Calculated properties

Task: estimate the r2SCAN+rVV10 result for β-Tl2TeO3.
Answer: unit cell volume (Z = 4) 468.7 Å³

Task: estimate the r2SCAN+rVV10 result for B1 LuTe.
Answer: conventional cell volume (Z = 4) 215.0 Å³

Q: What does PBEsol give for monoclinic RbAsS2 (Cc, #9)?
A: The conventional cell volume (16 atoms) is 502.1 Å³ and the volume per atom is 31.38 Å³.

Q: What does PBEsol give for tetragonal Al2Cu2NiRhHf2 (P-4m2, #115)?
A: The volume of the conventional unit cell (8 atoms) is 116.0 Å³.

Q: What does r2SCAN give for Sc4TiMnPt6 (P-3m1)?
A: The unit cell volume is 207.1 Å³, the number of atoms in the cell is 12 and the volume per atom is 17.26 Å³.

Task: estimate the HSE06 result for cubic Cu3Hf (Pm-3m, #221).
Answer: unit cell volume (4 atoms) 60.22 Å³

Q: What does r2SCAN+rVV10 give for trigonal IrCo2Fe3 (P-3m1, #164)?
A: The volume of the unit cell (6 atoms) is 73.02 Å³ and the volume per atom is 12.17 Å³.

Q: What does r2SCAN+rVV10 give for triclinic SbPS4 (P-1, #2)?
A: The volume of the conventional unit cell is 1846 Å³ and the number of formula units Z is 12.

Task: estimate the PET-OMAD-S+D3(BJ) (machine-learned potential) result for orthorhombic Al2Ga2InSb5 (Imm2, #44).
Answer: volume of the conventional unit cell 577.4 Å³ and number of formula units Z 2

Task: estimate the MACE-MPA-0+D3(BJ) (machine-learned potential) result for tetragonal Na2SeCl2Br4 (I4/m, #87).
Answer: unit cell volume 516.3 Å³ and number of atoms in the cell 18

Task: estimate the r2SCAN result for wurtzite-derived MnGeN2.
Answer: unit-cell volume (16 atoms) 189.4 Å³ and volume per atom 11.84 Å³

Q: What does PBEsol give for monoclinic TlAgSe2O8 (C2/m, #12)?
A: The volume of the unit cell is 364.4 Å³ and the number of atoms in the cell is 24.

Task: estimate the r2SCAN result for tetragonal MgNa3P (P4/nmm, #129).
Answer: unit-cell volume 278.5 Å³, number of atoms in the cell 10 and volume per atom 27.85 Å³

Task: estimate the PBEsol result for tetragonal Ga2MgGeN4 (I-4, #82).
Answer: unit cell volume (Z = 2) 184.4 Å³

Task: estimate the PBEsol result for orthorhombic IrGe (Pnma, #62).
Answer: conventional cell volume 123.5 Å³, number of atoms in the cell 8 and volume per atom 15.44 Å³

Task: estimate the PBE result for orthorhombic TiSnCa2O6 (Amm2, #38).
Answer: unit cell volume (20 atoms) 260.0 Å³

Task: estimate the PBEsol result for trigonal SrCs2SiO4 (P-3m1, #164).
Answer: cell volume V 137.1 Å³, number of formula units Z 1 and volume per atom 17.14 Å³

Q: What does LDA give for cubic Li3Ge (Fm-3m, #225)?
A: The volume of the conventional unit cell (Z = 4) is 225.2 Å³ and the volume per atom is 14.07 Å³.

Q: What does PET-MAD-S 1.6 (machine-learned potential) give for monoclinic Ge2Si (Pm, #6)?
A: The unit-cell volume (Z = 4) is 262.5 Å³.

Task: estimate the r2SCAN result for monoclinic TlHgCuTe3 (Cm, #8).
Answer: cell volume V (12 atoms) 392.9 Å³

Task: estimate the r2SCAN+rVV10 result for Cr2MoVN4 (P-6m2).
Answer: unit-cell volume (Z = 1) 69.09 Å³ and volume per atom 8.636 Å³

Q: What does PBE+D3(BJ) give for trigonal ReW3S4Se4 (P3m1, #156)?
A: The cell volume V is 220.9 Å³ and the number of formula units Z is 1.

Q: What does r2SCAN give for tetragonal In2Zn5Te8 (I-4m2, #119)?
A: The volume of the unit cell is 937.5 Å³ and the number of formula units Z is 2.

Q: What does r2SCAN give for Al6Ge (Fm-3m)?
A: The unit cell volume is 505.4 Å³ and the number of formula units Z is 4.

Q: What does PET-MAD-S 1.6 (machine-learned potential) give for MgZn4SeTe4 (R3m)?
A: The cell volume V (hexagonal axes) is 848.3 Å³ and the number of atoms in the cell is 30.

Task: estimate the HSE06+D3 result for Gd-211 (CuGd2BaO5).
Answer: unit-cell volume 491.4 Å³, number of atoms in the cell 36 and volume per atom 13.65 Å³

Task: estimate the PBEsol result for WSiC2 (P3m1).
Answer: unit cell volume (Z = 4) 183.5 Å³

Q: What does r2SCAN+U+rVV10 give for monoclinic CrBa2RbBr8 (P2/m, #10)?
A: The unit-cell volume is 419.9 Å³ and the number of atoms in the cell is 12.

Q: What does r2SCAN give for tetragonal Co4GdB4 (P42/n, #86)?
A: The cell volume V (Z = 2) is 181.4 Å³ and the volume per atom is 10.08 Å³.

Task: estimate the HSE06+D3 result for trigonal TiZrHfSe6 (P312, #149).
Answer: unit cell volume (Z = 1) 221.2 Å³ and volume per atom 24.57 Å³

Task: estimate the CHGNet 0.3.0 (machine-learned potential) result for Fe (Fm-3m).
Answer: unit cell volume (4 atoms) 42.72 Å³

Q: What does r2SCAN give for Ag2ZnSnS4 (I-4)?
A: The volume of the unit cell (16 atoms) is 367.7 Å³.